Calculated properties

- La2Ir5AlB2 (space group P4/mbm): DFT-r2SCAN bare intraband plasma frequency ħω_p 3.43 eV, lowest unscreened intraband plasma energy over electric-field directions 3.11 eV, energy of the lowest plasmon mode 13.90 eV, solar absorptivity of the opaque material 49 %, VLT (10 nm film) 26 %, width of the hyperbolic region 0.00 eV
- Au3Ca4Pt (space group #25): DFT-r2SCAN bare intraband plasma frequency ħω_p 4.29 eV, lowest unscreened intraband plasma energy over electric-field directions 3.47 eV, energy of the lowest plasmon mode 8.27 eV, solar absorptivity of the opaque material 46 %, VLT (10 nm film) 38 %, width of the hyperbolic region 0.00 eV
- HfIr4SnZn2 (space group #123): DFT-r2SCAN bare intraband plasma frequency ħω_p 4.15 eV, lowest unscreened intraband plasma energy over electric-field directions 3.65 eV, energy of the lowest plasmon mode 18.98 eV, solar absorptivity of the opaque material 45 %, VLT (10 nm film) 26 %, width of the hyperbolic region 0.00 eV
- Au6Mg5Rh (space group #71): DFT-r2SCAN bare intraband plasma frequency ħω_p 5.45 eV, lowest unscreened intraband plasma energy over electric-field directions 4.88 eV, localised surface plasmon Q factor (−ε_1/ε_2) for 633 nm light 0.72, solar absorptivity of the opaque material 26 %, VLT (10 nm film) 21 %, width of the hyperbolic region 0.00 eV
- Ca2S6Y3 (space group #12): DFT-r2SCAN bare intraband plasma frequency ħω_p 2.82 eV, lowest unscreened intraband plasma energy over electric-field directions 2.62 eV, energy of the lowest plasmon mode 1.29 eV, width of the transparent window on the high-energy side of the plasmon 2.18 eV, solar absorptivity of the opaque material 73 %, VLT (10 nm film) 93 %
- Ga4PtY (space group #63): DFT-r2SCAN bare intraband plasma frequency ħω_p 4.84 eV, lowest unscreened intraband plasma energy over electric-field directions 3.86 eV, energy of the lowest plasmon mode 14.69 eV, localised surface plasmon Q factor (−ε_1/ε_2) for 633 nm light 0.11, solar absorptivity of the opaque material 36 %, VLT (10 nm film) 16 %
- TaTe3 (space group #63): r²SCAN+rVV10 bare intraband plasma frequency ħω_p 3.21 eV, lowest unscreened intraband plasma energy over electric-field directions 1.39 eV, energy of the lowest plasmon mode 18.92 eV, solar absorptivity of the opaque material 55 %, VLT (10 nm film) 28 %, width of the hyperbolic region 0.36 eV
- Ac3AgHg2 (space group #65): DFT-r2SCAN bare intraband plasma frequency ħω_p 4.06 eV, lowest unscreened intraband plasma energy over electric-field directions 3.60 eV, energy of the lowest plasmon mode 10.99 eV, localised surface plasmon Q factor (−ε_1/ε_2) for 633 nm light 0.35, solar absorptivity of the opaque material 35 %, VLT (10 nm film) 21 %
- O2Zr5 (space group #15): DFT-r2SCAN bare intraband plasma frequency ħω_p 2.00 eV, lowest unscreened intraband plasma energy over electric-field directions 1.72 eV, energy of the lowest plasmon mode 15.04 eV, solar absorptivity of the opaque material 46 %, VLT (10 nm film) 23 %, width of the hyperbolic region 0.00 eV
- YPd6Zn6 (space group Immm): DFT-r2SCAN bare intraband plasma frequency ħω_p 4.84 eV, lowest unscreened intraband plasma energy over electric-field directions 4.49 eV, localised surface plasmon Q factor (−ε_1/ε_2) for 633 nm light 0.61, solar absorptivity of the opaque material 33 %, VLT (10 nm film) 30 %, width of the hyperbolic region 0.00 eV
- Ga2PaRu3 (space group #164): DFT-r2SCAN bare intraband plasma frequency ħω_p 4.05 eV, lowest unscreened intraband plasma energy over electric-field directions 3.98 eV, energy of the lowest plasmon mode 15.84 eV, solar absorptivity of the opaque material 47 %, VLT (10 nm film) 19 %, width of the hyperbolic region 0.00 eV
- Ta2Pt9Cu (space group P4/mmm): DFT-r2SCAN bare intraband plasma frequency ħω_p 2.90 eV, solar absorptivity of the opaque material 39 %, VLT (10 nm film) 11 %, width of the hyperbolic region 0.00 eV, mean imaginary part of the interband dielectric function from 800 to 2500 nm 38